First-principles data

Crystal & Symmetry & Case & Method & Remark & Result \\
\hline
Pd₃Te₈ & No. 148 & +1.6% [0001] uniaxial strain & rSCAN & - & density of states within about 0.4 eV of the Fermi level 0.513 states/eV per atom \\
Y8SiSe3S3 & R-3m & - & r2SCAN meta-GGA & - & bulk modulus 78 GPa \\
Sr3Sb2O4Te2 & R-3m & - & rVV10 & - & volume 22 Å³/atom \\
inverse spinel NiFe2O4 & Imma & - & B3LYP & - & computed least direct gap 3.05 eV \\
barium orthothiophosphate (Ba₃P₂S₈) & No. 166 & - & r2SCAN+rVV10 & - & electron effective mass 0.44 m_e \\
Sn₄SSe₃ & No. 166 & -3.6% [11̄00] uniaxial strain & DFT-LDA & - & energy relative to the unstrained cell 5.988 meV/atom; uniaxial stress, positive in tension -2.082 GPa \\
BaHfS3 & P63/mmc & - & r2SCAN+rVV10 & - & density 5.48 g/cm³; cohesive energy 5.73 eV/atom \\
CrTiCl₆ & No. 15 & - & r2SCAN+U+rVV10 & - & energy above hull 5 meV/atom; density 2.78 g/cm³ \\
beta-magnesium pyrovanadate & - & magnesium antisite on the vanadium site (Mg_V), 2i site at (0.36, 0.29, 0.86) & r2SCAN with HSE06 band edges & - & unpaired electrons (charge +1) 0.00; unpaired electrons (charge 0) 1; unpaired electrons (charge -1) 0.00; unpaired electrons (charge -2) 1; unpaired electrons (charge -3) 0.00 \\
SnGe₇ & No. 121 & - & PET-OMat-S (machine-learned potential) & doubtful: the cell and its end members may not have kept one structure & energy of mixing from Sn and Ge in the I41/amd structure 7.107 meV/atom \\
ScIn₃S₆ & No. 146 & - & r2SCAN meta-GGA & - & nearest neighbours (In–S) 2.56 Å; nearest neighbours (Sc–S) 2.56 Å \\
anosovite-type tantalum(V) nitride & - & silicon dopant on a nitrogen site (Si_N), 8f lattice site located at 0, 0.31, 0.07 & HSE06 hybrid DFT & further charges may be stable & transition level above valence band (+3/+1) 2.03 eV; transition level below conduction band (+3/+1) 0.21 eV; transition level above valence band (+1/-1) 2.15 eV; transition level below conduction band (+1/-1) 0.08 eV \\
dimolybdenum carbide (Mo₂C) & No. 62 & - & DFT-LDA & - & reflectance at 589 nm 56.45 %; refractive index at 589 nm 3.813; extinction coefficient at 589 nm 3.443; refractive index at 193 nm 1.860; extinction coefficient at 193 nm 2.509 \\
AlB2-type YSi₂(101̄0)/CuInTe₂(103) interface, coincidence cell 3 & - & - & r2SCAN+rVV10 & - & shortest distance across 2.28 Å; interface dipole -0.232 eV \\
Sr₂Mn(BO₃)₂ & No. 166 & - & r2SCAN+U & - & magnetic moment 0.0 μB/atom \\
Ca₂GaNbO₆ & No. 14 & - & r2SCAN meta-GGA & - & vibrational free energy (50 K) 64 meV/atom; vibrational free energy (100 K) 63 meV/atom; vibrational free energy (200 K) 55 meV/atom; vibrational free energy (298 K) 39 meV/atom; vibrational free energy (600 K) -46 meV/atom; vibrational free energy (1000 K) -215 meV/atom \\